åkermanite-type Sr2CuSi2O7 | r2SCAN meta-GGA | phonon entropy Sph(50 K): 25 J/(mol K) | phonon entropy Sph(100 K): 77 J/(mol K) | phonon entropy Sph(200 K): 174 J/(mol K) | phonon entropy Sph(298 K): 252 J/(mol K) | phonon entropy Sph(600 K): 424 J/(mol K) | phonon entropy Sph(1000 K): 565 J/(mol K)
lead bromocarbonate (Pb2(CO3)Br2) (space group #127) | r2SCAN meta-GGA | phonon entropy Sph(50 K): 64.0 J/(mol K) | phonon entropy Sph(100 K): 135.2 J/(mol K) | phonon entropy Sph(200 K): 227.2 J/(mol K) | phonon entropy Sph(298 K): 287.2 J/(mol K) | phonon entropy Sph(600 K): 404.8 J/(mol K) | phonon entropy Sph(1000 K): 499.2 J/(mol K)
Cu6TaNbTe8 (space group #115) | r²SCAN+rVV10 | phonon entropy Sph(50 K): 94 J/(mol K) | phonon entropy Sph(100 K): 250 J/(mol K) | phonon entropy Sph(200 K): 480 J/(mol K) | phonon entropy Sph(298 K): 629 J/(mol K) | phonon entropy Sph(600 K): 902 J/(mol K) | phonon entropy Sph(1000 K): 1104 J/(mol K)
La2TeS2 (space group #71) | r²SCAN+rVV10 | phonon entropy Sph(50 K): 34.5 J/(mol K) | phonon entropy Sph(100 K): 80.5 J/(mol K) | phonon entropy Sph(200 K): 150.5 J/(mol K) | phonon entropy Sph(298 K): 196.5 J/(mol K) | phonon entropy Sph(600 K): 281.5 J/(mol K) | phonon entropy Sph(1000 K): 344.5 J/(mol K)